DFT results

Hf4TiNbN6 (P3m1), +5.4% shear strain between [0001] and [1-100]; PBEsol; density of states within about 0.4 eV of the Fermi level 0.335 states/eV per atom; energy relative to the unstrained cell 22.84 meV/atom; shear stress 12.54 GPa
PF3 (Cm); the Bethe-Salpeter equation for an X-ray absorption spectrum (on r2SCAN's bands); cross-section at the first peak of the P K edge by the Bethe-Salpeter equation 1.25 Mb
MgMn2NbO6 (P1); r2SCAN; volume 10.9 Å³/atom
HfZrTiNi3PdAs4 (Pm); r2SCAN; mean Bader charge (Hf) 1.63 e; mean Bader charge (Zr) 1.67 e; mean Bader charge (Ti) 1.43 e; mean Bader charge (Ni) -0.17 e; mean Bader charge (Pd) -0.48 e; mean Bader charge (As) -0.93 e
Fr2U2S5 (Cmce); r2SCAN+rVV10; sizes of spin moments (with spin-orbit coupling, U) 1.73 μB
La3YO6 (Ia-3), substitutional Mg on the La site, in the growth that favours it most; r2SCAN with HSE06 band edges; formation energy with Fermi level at valence band top (charge +1) 1.83 eV; formation energy with Fermi level at valence band top (charge 0) 2.82 eV; formation energy with Fermi level at valence band top (charge -1) 3.91 eV
sodium tribromide (Pnma); HSE06; calculated least direct gap 3.27 eV; calculated band gap with spin-orbit coupling 3.16 eV
V2Ni9Ge (P4/mmm); r2SCAN; states at the Fermi level per eV per atom of its element (V 3d) 1.92; states at the Fermi level per eV per atom of its element (Ni 3d) 0.53; states at the Fermi level per eV per atom of its element (Ge 4s) 0.013; states at the Fermi level per eV per atom of its element (Ge 4p) 0.44
calcium titanate-type magnesium aluminate; G0W0+BSE; binding energy of the lowest direct exciton 0.605 eV; energy of the lowest bright exciton 7.611 eV; refractive index at 589 nm with excitons 1.703; vs experiment: MgAl2O4 (Fd-3m): refractive index = 1.72 (mean index)
Ag3InSb2 (Cmcm); r2SCAN+rVV10; volume 23.1 Å³/atom
LaV2Si2C (P4/mmm), substitutional Pb on the Si site, 1 in 8; r2SCAN+SOC; density of states within about 0.4 eV of the Fermi level 0.627 states/eV per atom
Y4CuAl (C2/c); r2SCAN; resistivity times mean free path along worst axis 56.0 ×10⁻¹⁶ Ω m²; spin polarisation of current 6 %
MgAs2 (I4_122), substitutional C on the As site; r2SCAN with HSE06 band edges; emission width at 300 K (electron capture at charge 0) 0.33 eV
Cu4Mn13Al11Te32 (P3m1); r2SCAN+rVV10; volume 29.4 Å³/atom
InGaN2 (Pmc2_1), vacant N site, site 2b at 0.5 0.36 0.14; DD-RSH-CAM (remark: further charges may be stable); transition level above valence band (+2/+1) 0.28 eV; transition level below conduction band (+2/+1) 1.45 eV; transition level above valence band (+1/0) 1.71 eV; transition level below conduction band (+1/0) 0.01 eV
CuZnV2O7 (C2); r2SCAN; energy above hull 3 meV/atom; cohesive energy 5.21 eV/atom; density 3.92 g/cm³
CsRb2Cu3As2 (R-3m); r2SCAN+rVV10; volume 27.1 Å³/atom
Sr2RhZn (R3m), neutral Zn vacancy, 28-atom cell, from the pure elements; HSE06 (remark: doubtful: it includes the strain energy of another functional's geometry); defect formation energy 1.32 eV
SrFe2SiO5 (P4/nmm); r2SCAN+U; largest atomic moment 3.39 μB; magnetisation 0.00 T; lead of parallel spins over the best other order -133 meV per magnetic atom
Ba2DySbO6 (Fm-3m); HSE06; electronic permittivity 3.82; refractive index 1.95; birefringence 0.000; reflectance below the gap 0.104; electronic polarisability 17.4 Å³ per formula unit
cesium magnesium iodide (P6_3/mmc); HSE06; lattice constant a 8.354 Å; lattice constant c 7.069 Å; density 4.181 g/cm³; mean distance to the nearest neighbour 3.171 Å; shortest distance between two atoms 2.919 Å
BaHfSi3O9 (P-6c2); r2SCAN; electron Frohlich coupling 3.21; electron polaron binding 191 meV; electron polaron mass 1.3 m_e; hole Frohlich coupling 8.13; mean longitudinal polar phonon 57 meV
Ca3Al4Si6 (P-3m1); r2SCAN; permittivity at 633 nm (ε1) 17; permittivity at 633 nm (ε2) 11
Sr3Ca2Si2N6 (C2/c); r2SCAN+SOC; r2SCAN gap with the coupling 2.21 eV
BaB2Te2S6 (P-1); r2SCAN+rVV10; hole mass (at 5° from [01−1]) 1.2 m_e; hole mass (at 32° from a) 1.8 m_e; hole mass (at 13° from [1−10]) 3.7 m_e
MgLaCuP2 (P3m1); WC; hole mass (harmonic mean over directions) 0.389 m_e
anatase-type tin dioxide, neutral vacant Sn site, 30-atom cell, Sn-rich; PBEsol; defect formation energy 12.29 eV
Hf2IrSi2 (C2/m), at 2 GPa; r2SCAN; longest distance from Hf to its first shell of neighbours 3.429 Å; change in volume -1.000 %
YCo2As2 (I4/mmm); r2SCAN; log moment slope with log volume 1.10; hydrostatic bulk modulus 129 GPa
Cu2CdGeSe2S2 (Fmm2), substitutional In on the Cd site; r2SCAN with HSE06 band edges; transition level above valence band (+1/0) 1.21 eV; transition level below conduction band (+1/0) 0.01 eV
Sr4NiZn3 (Pmm2); r2SCAN; reflectance (450 nm) 56 %; reflectance (550 nm) 61 %; reflectance (633 nm) 64 %; reflectance (650 nm) 65 %
Ta2V2C3 (C2/m), (001) surface, 5.0 Å film; HSE06; work function 3.98 eV